First-principles data

Within r²SCAN, ZnLiCsSe2 (space group I-4m2) is found to have a ⟨ħω_LO⟩ of 21 meV, a high-frequency dielectric constant ε_∞ used in the polaron model of 4.69 and a static relative permittivity ε_s entering the polaron model of 9.4.